First-principles data

According to r²SCAN, LiCo<sub>2</sub>Ni<sub>2</sub> (space group P-3m1, No. 164) (remark: the magnetic order is undecided) has a net spin moment of 0.93 μB per atom.
According to r²SCAN, AlAsTe (space group Pca2<sub>1</sub>, No. 29) (temperature: 600 K) has a 3rd-order/2nd-order force ratio in percent for thermal displacements with classical statistics of 23, a four-phonon percentage of the total scattering rate of heat-carrying phonons of 16 and a 100 × κ<sub>C</sub>/(κ<sub>P</sub> + κ<sub>C</sub>) of 8.
According to r2SCAN and r2SCAN+rVV10, BGGSe (space group P1, No. 1) (remark: signs depend on the cell's orientation) has a Pockels coefficient r<sub>62</sub> of 1.92 pm/V, a Pockels coefficient r<sub>23</sub> of -1.77 pm/V, a Pockels coefficient r<sub>42</sub> of -1.74 pm/V, a Pockels coefficient r<sub>21</sub> of 1.68 pm/V, a Pockels coefficient r<sub>32</sub> of 1.28 pm/V and a Pockels coefficient r<sub>51</sub> of 0.83 pm/V.
According to r²SCAN, Zr<sub>2</sub>NiPdCu<sub>2</sub>Ga<sub>2</sub> (space group P-4m2, No. 115) has a Drude plasma energy ħΩ_p of 3.47 eV, a √⟨v_F²⟩ of 4.53 ×10⁵ m/s, a bulk resistivity × electron mean free path of 19.2 ×10⁻¹⁶ Ω m², a smallest principal plasma frequency of 3.37 eV, a max. plasma freq. of 3.51 eV and a ρλ product along the best axis of 18.6 ×10⁻¹⁶ Ω m².
According to r²SCAN, ScTaRu<sub>2</sub> (space group P4/mmm, No. 123) has a real part of the dielectric function at 633 nm of 18 and an imaginary part of the dielectric function at 633 nm of 27.
According to HSE, the (100) surface of Sb2O3 (space group Pccn) (ending in Sb over O, from the bulk band edges) has a surface ionization potential (IP) of 5.61 eV.
At the r²SCAN level, InGa6As5Sb2 (space group Imm2) (-2% biaxial strain in the (001) plane) shows an energy relative to the unstrained structure of 6.877 meV atom⁻¹ and a direction-averaged in-plane stress σ<sub>ip</sub> (positive for tension) of -2.251 GPa.
According to r2SCAN+rVV10, SrAu2S2 (space group I41/amd) (at 300 K) has a grain-interior phonon thermal conductivity parallel to a at 100 nm grain size of 1.8 W/(m K), a κ<sub>L</sub> along b in a single 100 nm grain of 1.8 W/(m K) and a single-grain lattice thermal conductivity κ<sub>l</sub> (c axis, 100 nm grain) of 1.1 W/(m K).